compound & symmetry & method & result \\
\hline
Ti2AlCsO6 & C2/c, no. 15 & r2SCAN+rVV10 & mass per unit volume 4.23 g/cc; cohesive energy (E_coh) 6.34 eV atom⁻¹ \\
NH4H2PO2 & Cmme, no. 67 & HSE06 hybrid DFT & calculated minimum vertical gap between the valence and conduction bands 6.72 eV \\